Calculated properties

With DFT (r2SCAN), we obtain for Cd2Hg in Cmmm, #65 a ΔH_f of 0.01 eV atom⁻¹.
With hybrid DFT (HSE06), we obtain for CsSbO5H4 in P-1, #2 a ΔH_f of -1.33 eV atom⁻¹.
Calculations on Pb2Pd3La in P6/mmm, #191 with DFT (r2SCAN) yield a ΔH_f of -0.41 eV atom⁻¹.
Calculations on UYbCe2O6 in P2_1/c, #14 with r2SCAN+U yield a ΔH_f of -3.60 eV atom⁻¹.
With r2SCAN+rVV10, we obtain for In2GaAl5As8 in P-42m a ΔH_f of -0.52 eV atom⁻¹.
Calculations on CdNiTe in F-43m with DFT (r2SCAN) yield a ΔH_f of -0.13 eV atom⁻¹.
With DFT (r2SCAN), we obtain for InMg2Y in P4/mmm, #123 a ΔH_f of -0.35 eV atom⁻¹.
Calculations on Hg2Ge in Fm-3m, #225 with DFT (LDA) yield a ΔH_f of 0.18 eV atom⁻¹.
Calculations on Mo3W in Fm-3m with PET-OMAD-S (machine-learned potential) yield a ΔH_f of 0.00 eV atom⁻¹.
Calculations on NbBaO2N in Pmc2_1, #26 with DFT (r2SCAN) yield a ΔH_f of -2.55 eV atom⁻¹.
Calculations on NiCuF6 in P-1, #2 with r2SCAN+U yield a ΔH_f of -1.74 eV atom⁻¹.
With DFT (PBE), we obtain for Nb4KO6 in P4/mmm, #123 a ΔH_f of -2.27 eV atom⁻¹.
Calculations on SnCoY in Pnma, #62 with DFT (r2SCAN) yield a ΔH_f of -0.50 eV atom⁻¹.
With LAK, we obtain for ordered Ge0.5Si0.5O2 in I-4, #82 a ΔH_f of -2.40 eV atom⁻¹.
Calculations on ScBa2SbO6 in Fm-3m, #225 with r2SCAN+rVV10 yield a ΔH_f of -3.04 eV atom⁻¹.
With DFT (PBEsol), we obtain for GaPd2Ca in Fm-3m, #225 a ΔH_f of -0.60 eV atom⁻¹.
Calculations on ZrGeSb in Pnma with DFT (PBEsol) yield a ΔH_f of -0.64 eV atom⁻¹.
With optB86b-vdW, we obtain for niobium dioxychloride in Ama2, #40 a ΔH_f of -2.40 eV atom⁻¹.
Calculations on spinel CdCr2S4 in Fd-3m with WC (remark: doubtful: it includes the strain energy of another functional's geometry) yield a ΔH_f of -0.77 eV atom⁻¹.
With DFT (PBEsol), we obtain for SnNb4HfC4 in R-3m, #166 a ΔH_f of -0.69 eV atom⁻¹.
Calculations on AlCuIr2 in P3m1, #156 with PET-OMat-S (machine-learned potential) yield a ΔH_f of -0.14 eV atom⁻¹.
Calculations on Ta2VO3 in Imma with DFT (PBE) yield a ΔH_f of -1.97 eV atom⁻¹.
Calculations on HfBF in P-3m1 with DFT (PBEsol) yield a ΔH_f of -1.96 eV atom⁻¹.
Calculations on LiCuSn in P63/mmc with DFT (PBE) yield a ΔH_f of -0.22 eV atom⁻¹.